First-principles data

With r²SCAN, we obtain for Li4AlOsO6 (C2, #5) a cell volume (24 atoms) of 206.9 Å³.

Calculations on Hf3TiN4 (Pm-3m, #221) with PBEsol yield a unit cell volume of 87.76 Å³, a number of formula units Z of 1 and a volume per atom of 10.97 Å³.

Calculations on Ti3Cu4Ga4 (Immm, #71) with r²SCAN yield a unit cell volume of 318.3 Å³, a number of formula units Z of 2 and a volume per atom of 14.47 Å³.

With LDA, we obtain for tetradymite-type Bi2SeTe2 (R-3m) a unit cell volume (hexagonal axes) of 463.0 Å³ and a number of formula units Z of 3.

With r²SCAN, we obtain for CaGd3Y4N8 (I4/mmm) a unit cell volume of 478.7 Å³ and a number of formula units Z of 2.

With MS-PBEl, we obtain for Ga3PBi2 (P4/mmm, #123) a cell volume V (6 atoms) of 133.7 Å³ and a volume per atom of 22.28 Å³.

Calculations on TaB (Cmcm) with PBE yield a conventional cell volume of 91.01 Å³ and a number of formula units Z of 4.

Calculations on RbLiTaNbO6 (R3m, #160) with MACE-MPA-0+D3(BJ) (machine-learned potential) yield a unit cell volume (hexagonal axes) of 394.1 Å³, a number of formula units Z of 3 and a volume per atom of 13.14 Å³.